{"compound": "film of face-centered cubic Pt (110) on orthorhombic YCuS2 (001), coincidence cell 2", "method": "r²SCAN+rVV10", "shortest distance across [Å]": 2.30, "interface dipole [eV]": 0.407}